DFT results

We ran r²SCAN+U on CsNiGaF6 (space group Imma) and found that its total spin moment is 0.00 μB/formula unit. When NaSc2AsS2 (space group R-3m) is calculated with r²SCAN, the total spin moment is 0.00 μB per formula unit. We ran PBE on Tm2Ir5B2 (space group R-3m) (remark: 4f moments left out) and found that its net moment is 0.00 μB/formula unit. We ran r²SCAN on TaCr2S6 (space group P-31m, no. 162) (remark: another spin order may be lower) and found that its magnetic moment is 5.07 μB per formula unit. When SrCaGe (space group Pnma, no. 62) is calculated with r²SCAN+rVV10, the total magnetic moment per formula unit is 0.00 μB. When RbFe(OH)F3 (space group Pnma, no. 62) is calculated with r²SCAN, the net magnetic moment is 0.00 μB per formula unit. We ran HSE06 on MnAl (space group P4/mmm, no. 123) (remark: other calculations of this phase find no net moment) and found that its net moment per formula unit is 3.68 μB. We ran r²SCAN on Na2Fe2OTe2 (space group I4/mmm, no. 139) (remark: another spin order may be lower) and found that its net magnetic moment is 8.00 μB per formula unit. When GaCrO3 (space group R3c, no. 161) is calculated with HSE06, the magnetic moment is 3.0 μB/formula unit. When SrIr2Ge2 (space group I4/mmm) is calculated with r²SCAN+rVV10, the total spin moment is 0.00 μB/formula unit. When Ni43Au14Al2 (space group P-3) is calculated with r²SCAN (remark: the magnetic order is undecided), the net magnetic moment is 30.58 μB/formula unit. When AgAu (space group Pmma, no. 51) is calculated with r²SCAN, the total magnetic moment is 0.00 μB/formula unit.